First-principles data

At the PBE level, TaWMoAs3 [P3m1] shows a volume of the unit cell of 100.9 Å³ and a number of atoms in the cell of 6. At the PBE+D3(BJ) level, VHfTaSe6 [#156] shows a volume of the unit cell of 192.3 Å³ and a number of atoms in the cell of 9. At the rev-vdW-DF2 level, Rb11Ag3O5 [#160] shows a volume of the unit cell (hexagonal axes) of 1529 Å³, a number of atoms in the cell of 57 and a volume per atom of 26.83 Å³. According to r²SCAN, La2CoCrO6 [#148] has a volume of the unit cell (hexagonal axes, 30 atoms) of 341.4 Å³.